DFT (PBEsol) run on PtIn2 (space group Fm-3m, cubic), +3% shear strain between [110] and [001] finished: calculated energy gap = 0.0 eV
HSEsol run on B4P3Sb (space group Amm2) finished: calculated energy gap = 1.0 eV
r2SCANh run on InPaO3 (space group Pm-3m, cubic) finished: calculated energy gap = 3.0 eV
hybrid DFT (HSE06) run on luzonite-type In0.25Ga0.75P finished: calculated energy gap = 2.0 eV